Calculated properties

Q: What does r2SCAN meta-GGA give for SiGe7 in P3m1?
A: The cell volume V is 179.3 Å³ and the number of atoms in the cell is 8.

Task: estimate the PET-OMat-S (machine-learned potential) result for EuGe2 in I4/mmm.
Answer: cell volume 159.4 Å³ and number of formula units Z 2

Task: estimate the vdW-DF-cx result for SiS in Cmcm.
Answer: cell volume V 176.6 Å³, number of formula units Z 4 and volume per atom 22.07 Å³

Task: estimate the optB88-vdW result for RhAl5 in P-62m.
Answer: volume of the conventional unit cell (Z = 1) 92.49 Å³

Q: What does r²SCAN+rVV10 give for C24H22FeN4O2 in P-1?
A: The unit cell volume (53 atoms) is 472.8 Å³.

Task: estimate the r2SCAN meta-GGA result for NbAg2O3 in P-3.
Answer: volume of the conventional unit cell 351.4 Å³ and number of formula units Z 4

Task: estimate the PBEsol+U result for HfZrRh2As2 in P-4m2.
Answer: cell volume 109.2 Å³ and number of atoms in the cell 6

Q: What does r²SCAN+rVV10 give for Bi2CaS4 in Pnma?
A: The cell volume is 703.1 Å³ and the number of formula units Z is 4.

Task: estimate the DFT (PBEsol) result for HfTiCN in P4/mmm.
Answer: unit cell volume 43.07 Å³ and number of atoms in the cell 4

Q: What does PET-OMAD-S (machine-learned potential) give for K5AuI2Br2 in Cm?
A: The cell volume V (Z = 2) is 769.4 Å³.

Q: What does DFT (PBE) give for cubic CaRuO3 in Pm-3m (remark: not the ground state)?
A: The conventional cell volume is 60.08 Å³ and the number of atoms in the cell is 5.

Task: estimate the DFT-LDA result for Zn2Cd2MgSe5 in I-4m2.
Answer: volume of the conventional unit cell 496.5 Å³ and number of formula units Z 2

Task: estimate the r2SCAN meta-GGA result for Zn3Cu2Sr in Cmcm.
Answer: volume of the conventional unit cell (24 atoms) 423.1 Å³

Task: estimate the r²SCAN+D3(BJ) result for C10H24P2O4 in C2/m.
Answer: volume of the conventional unit cell 741.9 Å³, number of formula units Z 2 and volume per atom 9.273 Å³

Task: estimate the DFT (PBEsol) result for AlLiO2 in P4_12_12.
Answer: unit cell volume (Z = 4) 169.5 Å³

Task: estimate the DFT (PBE) result for delafossite TaCuN2.
Answer: conventional cell volume (hexagonal axes) 151.0 Å³ and number of atoms in the cell 12